According to r2SCAN+rVV10, rhombohedral CuAlO₂ (011̄2)/rhombohedral RbErO₂ (0001) has a separation work of 0.32 J m⁻², a minimum atom–atom distance between film and substrate of 3.07 Å and a dipole-induced potential shift at the interface of 1.39 eV.
According to r2SCAN+rVV10, fcc Al (100)/cubic YZn (100) has a separation work of 2.38 J m⁻², a minimum atom–atom distance between film and substrate of 2.87 Å and a ΔΦ (Al relative to YZn) of 1.10 eV.
At the r2SCAN+rVV10 level, Cu(111) on MoC(10−10) (tungsten carbide structure) shows an ideal work of separation (W_sep) of 3.70 J m⁻², a work of adhesion (capped at twice the metal surface energy) of 3.70 J m⁻², a contact angle θ of 5.65 ° and an interface spacing of 1.66 Å.
According to r2SCAN+rVV10, R-3m NaTlO2(10-14) on Fm-3m CaO(100) has a separation work of 1.69 J m⁻², a minimum atom–atom distance between film and substrate of 2.34 Å and a dipole-induced potential shift at the interface of 0.935 eV.
At the r2SCAN+rVV10 level, hexagonal V₂AlC (0001)/C15 LuIr₂ (111) shows a separation work of 5.34 J m⁻², a minimum atom–atom distance between film and substrate of 2.39 Å and a ΔΦ (V₂AlC relative to LuIr₂) of -0.65 eV.
At the r2SCAN+rVV10 level, fcc Pd (111)/trigonal CaZn₂As₂ (0001) (remark: this method failed a lab check: work of separation) shows a separation work of 2.26 J m⁻².
At the r2SCAN+rVV10 level, palmierite-type Ba₃V₂O₈ (011̄2)/orthorhombic LaCrO₃ (100) shows a separation work of 1.24 J m⁻², a minimum atom–atom distance between film and substrate of 1.77 Å and a dipole-induced potential shift at the interface of -1.71 eV.
According to r2SCAN+rVV10, orthorhombic LaGaO₃ (110)/tetragonal La₂Pd₂O₅ (110) has a separation work of 1.70 J m⁻², a minimum atom–atom distance between film and substrate of 2.37 Å and a dipole-induced potential shift at the interface of 0.399 eV.
According to r2SCAN+rVV10, P4/mmm Ba2Nb5O9(001) on Pm-3m HoHg(100) has a separation work of 2.70 J m⁻², a minimum atom–atom distance between film and substrate of 2.32 Å and a ΔΦ (Ba₂Nb₅O₉ relative to HoHg) of -0.58 eV.
According to r2SCAN+rVV10, Pmn21 Cu2ZnSiS4(010) on R3m InSe(0001) has a separation work of 0.257 J m⁻², a minimum atom–atom distance between film and substrate of 3.45 Å and a dipole-induced potential shift at the interface of -0.0250 eV.
At the r2SCAN+rVV10 level, hexagonal Ti (0001)/cubic SrS (100), lattice match 2 (remark: this method failed a lab check: work of separation) shows a separation work of 1.15 J m⁻².
At the r2SCAN+rVV10 level, α2-Ti₃Al (0001)/spinel ZnRh₂O₄ (111) (remark: this method failed a lab check: work of separation) shows a separation work of 5.00 J m⁻².
According to r2SCAN+rVV10, tetragonal SrNb₄O₆ (001)/tetragonal Ti₅Si₄ (001) has a separation work of 1.90 J m⁻², a minimum atom–atom distance between film and substrate of 1.90 Å and a ΔΦ (SrNb₄O₆ relative to Ti₅Si₄) of -0.524 eV.
At the r2SCAN+rVV10 level, cubic Fe₃O₄ (111)/fcc Au (111) shows a separation work of 2.09 J m⁻², a minimum atom–atom distance between film and substrate of 2.60 Å and a ΔΦ (Fe₃O₄ relative to Au) of -1.50 eV.
At the r2SCAN+rVV10 level, Fm-3m ThSe(100) on Fm-3m Rh(100) shows a separation work of 3.65 J m⁻², a minimum atom–atom distance between film and substrate of 2.51 Å and a ΔΦ (ThSe relative to Rh) of -2.49 eV.
According to r2SCAN+rVV10, TiN (001)/wolframite-structured ZnWO₄ (010) (remark: this method failed its lab check) has an ideal work of separation (W_sep) of 0.81 J m⁻², a work of adhesion (capped at twice the metal surface energy) of 0.81 J m⁻² and a contact angle θ of 123 °.
At the r2SCAN+rVV10 level, tetragonal CdSiAs₂ (101)/cubic GeTe (100) shows a separation work of 0.390 J m⁻², a minimum atom–atom distance between film and substrate of 2.54 Å and a dipole-induced potential shift at the interface of -0.0606 eV.
At the r2SCAN+rVV10 level, R-3m KBiS2(11-20) on P63mc MgTe(10-10) shows a separation work of 0.50 J m⁻², a minimum atom–atom distance between film and substrate of 2.45 Å and a dipole-induced potential shift at the interface of -1.42 eV.
According to r2SCAN+rVV10, Pm-3n Nb3Au(100) on Cmcm ZrSi2(010) has a separation work of 4.86 J m⁻², a minimum atom–atom distance between film and substrate of 2.51 Å and a ΔΦ (Nb₃Au relative to ZrSi₂) of -0.91 eV.
At the r2SCAN+rVV10 level, rutile RuO₂ (101)/hexagonal Tc (101̄0) shows a separation work of 3.67 J m⁻², a minimum atom–atom distance between film and substrate of 1.98 Å and a ΔΦ (RuO₂ relative to Tc) of 0.725 eV.
According to r2SCAN+rVV10, hexagonal Pd₂Si (0001)/hexagonal GdInO₃ (112̄0) (remark: this method failed a lab check: work of separation) has a separation work of 1.38 J m⁻².
At the r2SCAN+rVV10 level, rock-salt InTe (100)/orthorhombic Si₂CN₄ (100) (remark: this method failed a lab check: work of separation) shows a separation work of 0.76 J m⁻².
At the r2SCAN+rVV10 level, tetragonal Ca₄As₂O (001)/monoclinic Y₂SiO₅ (101̄) shows a separation work of 1.48 J m⁻², a minimum atom–atom distance between film and substrate of 2.22 Å and a dipole-induced potential shift at the interface of -0.30 eV.
At the r2SCAN+rVV10 level, tetragonal Cu₂CdSnS₄ (001)/trigonal CaMg₂Bi₂ (0001) shows a separation work of 0.70 J m⁻² and a minimum atom–atom distance between film and substrate of 2.52 Å.